DFT results

Compound, Space group, Method, Refractive index at long wavelengths, Electronic permittivity, Refractive index at 589 nm, Birefringence at long wavelengths, Birefringence at 589 nm, Onset of direct absorption at 1 per μm [eV]
K5AuPoO2, "P4/mmm, no. 123", r²SCAN+rVV10 shifted to the HSE06 gap, 1.86, 3.46, 1.94, 0.129, 0.171, 2.93